Calculated properties

CaIrZnGe2 [I-4m2] was studied in r²SCAN, where its Ge 4p orbital occupancy per atom equals 3.4 and its occupied Ge 4p band center relative to the Fermi level equals -3.65 eV.
Mg3Rh2PtZn3 [P-62m] was studied in r²SCAN, where its Rh 4d orbital occupancy per atom equals 8.9, its occupied Rh 4d band center relative to the Fermi level equals -2.10 eV, its Pt 5d orbital occupancy per atom equals 9.4, its occupied Pt 5d band center relative to the Fermi level equals -3.74 eV, its Zn 3d orbital occupancy per atom equals 10 and its occupied Zn 3d band center relative to the Fermi level equals -7.33 eV.